[LDA] rhombohedral Cr1 Mn3 Ta2 [R-3m]: N(E) within ~0.4 eV of E_F = 1.348 states/eV per atom, spin polarization near E_F = 7.76 %, largest local magnetic moment (spin contribution) = 0.897 μB
[r²SCAN] CoNi6Pd [P4/mmm]: Co 3d partial density of states at the Fermi level per eV per Co atom = 0.75, Ni 3d partial density of states at the Fermi level per eV per Ni atom = 0.93, Pd 4d partial density of states at the Fermi level per eV per Pd atom = 0.46
[PET-OMat-S (machine-learned potential)] monoclinic Al1 Ga2 In3 P6 [Pm] (remark: without LO-TO splitting): highest Γ-point phonon frequency = 421 cm^-1
[r²SCAN] orthorhombic Pd1 Ti1 Zr1 [Amm2]: Zr 4d partial density of states at the Fermi level per eV per Zr atom = 1.42, Ti 3d partial density of states at the Fermi level per eV per Ti atom = 1.18, Pd 4d partial density of states at the Fermi level per eV per Pd atom = 0.29
[r²SCAN] sodalite-type Ca4Al6O12Te: largest electro-optic n³r normalised to the permittivity along the field = 0.13 pm/V, n = 1.697
[r²SCAN] rhombohedral F4 La2 S1 [R-3m], for T = 300 K: 100 × F_cubic/F_harmonic at classical thermal displacements = 16, four-phonon share of heat-carrying phonon scattering in per cent = 9, percentage of lattice thermal conductivity from wave-like tunnelling = 12
[MS-PBEl] monoclinic Hf2 S1 Se5 Sn1 [Cm]: reciprocal of the direction-averaged inverse hole effective mass = 0.550 m_e
[r2SCAN+rVV10 shifted to the HSE06 gap] monoclinic Cl5 Mg1 Rb1 Zn1 [C2/c]: long-wavelength refractive index = 1.68, clamped-ion dielectric permittivity ε(∞) = 2.81, index of refraction at 589 nm = 1.70, long-wavelength refractive-index anisotropy = 0.020, birefringence Δn at 589 nm = 0.022, constringence = 47